Ti₂MnB₂ (titanium manganese boride) [P4/mbm]
functional: r²SCAN, harmonic, at constant volume
harmonic heat capacity at 298 K by r2SCAN: 90.5 J/(mol K)

Ta3Nb2Rh [P4/mmm]
functional: PBEsol+DMFT
electronic heat capacity coefficient γ: 13.758 mJ/(mol K²)